Computed values

* Pd5Al (Pmmn): r²SCAN calculated band gap 0.00 eV
* NbRuNiCu (Pmmm): PBEsol frequency of the lowest Γ-point optical mode (negative values denote imaginary frequencies) 162.8 1/cm, λ 0.106, mean free path of electrons at 300 K 24.12 nm
* monoclinic TiMn₂Pd₈ (No. 12): r²SCAN ⟨q_Bader⟩(Ti) 1.60 e, ⟨q_Bader⟩(Mn) 0.88 e, ⟨q_Bader⟩(Pd) -0.42 e
* GeO (Pca21), interstitial Li, in the growth that favours it most: r2SCAN+rVV10 with HSE06 band edges (remark: further charges may be stable) formation energy ΔEf with the Fermi level at the center of the bandgap 2.12 eV
* stannite Cu₂HgSnSe₄ (No. 121), point defect Ta_Sn, 1-in-4 replacement: LDA (remark: doubtful) net magnetic moment of the simulation cell (spin only) 0.239 μB, largest local magnetic moment (spin contribution) 0.080 μB
* hexagonal Cr₄InGaN₂ (No. 187): r²SCAN electric field gradient Vzz at In -16.2 ×10²¹ V/m², ηQ(In) 0.11, In NQCC (absolute value) 302 MHz, frequency of the uppermost In NQR line 50.2 MHz, electric field gradient Vzz at Ga -12.9 ×10²¹ V/m², ηQ(Ga) 0.18
* rhombohedral Pb₃Sb₈ (No. 166): Eliashberg theory (on r2SCAN's linear response, with PBEsol's spin-orbit correction) Sommerfeld constant from r2SCAN with any spin-orbit coupling correction included 5.94 mJ/(mol K²), anisotropic Migdal–Eliashberg critical temperature Tc (r²SCAN, SOC-corrected where applicable) 0.0 K, electron-phonon mass enhancement parameter λ 0.33, isotropic Migdal–Eliashberg critical temperature 0.0 K, product λ⟨ω²⟩ of EPC constant and mean square phonon frequency in r2SCAN, with any SOC correction 30 meV², r2SCAN logarithmically averaged phonon energy ħω_log, with the spin-orbit coupling correction if any 6.9 meV
* tetragonal LaSc₂Zn (No. 123): HSE06 calculated band gap 0.00 eV